- vanadium pentoxide (space group P-1, No. 2), -1% uniaxial deformation along [100]: HSE06+D3(BJ) computed E_gap 3.5 eV [experimental value: unstrained V2O5 (Pmmn): band gap = 2.3 eV]
- C17H15FO3S (space group P-1, No. 2): hybrid DFT (HSE06) computed E_gap 4.1 eV
- LiUI6 (space group C2): hybrid DFT (HSE06) computed E_gap 1.7 eV
- SrMg2Nb2O8 (space group R3m): PBE0 computed E_gap 5.9 eV